DFT results

When HfAg2 [I4/mmm] is calculated with DFT-r2SCAN, the imaginary part of the interband dielectric function at 0.5 eV is 15, the imaginary part of the interband dielectric function at 0.75 eV is 23, the imaginary part of the interband dielectric function at 1 eV is 28, the imaginary part of the interband dielectric function at 1.25 eV is 22, the imaginary part of the interband dielectric function at 1.5 eV is 20 and the imaginary part of the interband dielectric function at 2 eV is 23.
We ran DFT-r2SCAN on a (01-12)-oriented surface of Mg2Ni3Ga [R-3m] (NiGa termination above Mg) and found that its workfunction is 4.5 eV.